[r²SCAN] Mg3Au3Ga2 [C2/m]: C44 = 29.8 GPa, C55 = 16.4 GPa, C66 = 19.7 GPa, C15 = 0.3 GPa, C25 = -1.7 GPa, C35 = -3.2 GPa
[r²SCAN] Au1 Nb1 Ta1 [P21/m]: C44 = 79.4 GPa, C55 = 61.4 GPa, C66 = 46.1 GPa, C15 = 0.3 GPa, C25 = 16.5 GPa, C35 = -17.6 GPa
[r²SCAN] Si1 Sn1 Y1 [Cmcm]: C44 = 40.9 GPa, C55 = 79.1 GPa, C66 = 54.2 GPa
[r²SCAN] Ge2 In1 Tb2 [P4/mbm]: C11 = 104 GPa, C12 = 53.6 GPa, C13 = 55.6 GPa, C33 = 140 GPa, C44 = 55.8 GPa, C66 = 25.8 GPa
[r²SCAN] Sr3Zn4In2 [C2/m]: C11 = 64.6 GPa, C12 = 32.8 GPa, C13 = 24.8 GPa, C22 = 79.3 GPa, C23 = 21.5 GPa, C33 = 63.9 GPa
[r²SCAN] Ag6 In1 Zn6 [Immm]: C44 = 21.1 GPa, C55 = 20.4 GPa, C66 = 39.2 GPa
[r²SCAN] KCuF3 [P4/mbm]: C11 = 89.9 GPa, C12 = 35.3 GPa, C13 = 47.0 GPa, C33 = 152 GPa, C44 = 30.1 GPa, C66 = 35.3 GPa
[r²SCAN] Cu1 Pd3 Zr8 [P4/mmm]: C11 = 202 GPa, C12 = 77.3 GPa, C13 = 106 GPa, C33 = 150 GPa, C44 = 64.5 GPa, C66 = 39.9 GPa
[r2SCAN+rVV10] XeF4 [P21/c]: C46 = 0.6 GPa
[r²SCAN] Mg1 O3 Zr1 [Pnma]: C11 = 340 GPa, C12 = 104 GPa, C13 = 113 GPa, C22 = 304 GPa, C23 = 102 GPa, C33 = 293 GPa
[r²SCAN] Na2H4Te2O7 [P-1]: C45 = -2.6 GPa, C46 = 2.4 GPa, C56 = -0.9 GPa
[r²SCAN] Ba2 Mg3 Pd2 [C2/m]: C46 = 1.3 GPa
[r2SCAN+U] TiNbO4 [C2/m]: C46 = 6.4 GPa
[r²SCAN] Sr3Al2Ge4 [C2/m]: C44 = 33.3 GPa, C55 = 37.7 GPa, C66 = 45.9 GPa, C15 = 2.3 GPa, C25 = -5.3 GPa, C35 = -0.8 GPa
[r²SCAN] Ta3Rh5 [Cmmm]: C11 = 387 GPa, C12 = 200 GPa, C13 = 244 GPa, C22 = 351 GPa, C23 = 197 GPa, C33 = 336 GPa
[r²SCAN] In1 Mg2 N4 P1 [Pmn21]: C44 = 78.2 GPa, C55 = 81.4 GPa, C66 = 74.3 GPa
[r2SCAN+U+rVV10] TiSe2O5 [C2/c]: C11 = 51.7 GPa, C12 = 8.1 GPa, C13 = 33.2 GPa, C22 = 100 GPa, C23 = 25.9 GPa, C33 = 223 GPa
[r²SCAN] Fe1 V3 Zr2 [R-3m]: C11 = 200 GPa, C12 = 72.4 GPa, C13 = 88.1 GPa, C33 = 157 GPa, C44 = 41.9 GPa, C14 = 11.9 GPa
[r²SCAN] LaIr6Ge3Si [P-6m2]: C11 = 384 GPa, C12 = 158 GPa, C13 = 164 GPa, C33 = 352 GPa, C44 = 104 GPa
[r²SCAN] Ca3 Na2 O10 Si3 [C2/c]: C11 = 123 GPa, C12 = 53.8 GPa, C13 = 65.4 GPa, C22 = 148 GPa, C23 = 57.3 GPa, C33 = 143 GPa
[r2SCAN+rVV10] C12H10Co2O11S2 [C2/c]: C44 = 12.7 GPa, C55 = 22.0 GPa, C66 = 4.5 GPa, C15 = 33.6 GPa, C25 = 5.2 GPa, C35 = 9.1 GPa
[r²SCAN] L12 TiPd3 [Pm-3m]: C11 = 286 GPa, C12 = 155 GPa, C44 = 117 GPa
[r²SCAN] Bi1 Rh1 S2 [R-3m]: C11 = 144 GPa, C12 = 66.3 GPa, C13 = 49.6 GPa, C33 = 202 GPa, C44 = 7.7 GPa, C14 = 0.4 GPa
[r²SCAN] Ag2 Au3 Mg1 [Cmmm]: C44 = 50.2 GPa, C55 = 47.9 GPa, C66 = 23.5 GPa